First-principles data

crystal & space group & method & result \\
\hline
CsHg2MnI8 & P-1 & r2SCAN+U+rVV10 & unsigned quadrupole coupling constant (QCC) of Mn 2.50 MHz; highest pure quadrupole resonance frequency of manganese 0.732 MHz \\
Hg2CdSeTe2 & P3m1 & SCAN+rVV10 & computed bandgap 0.0 eV \\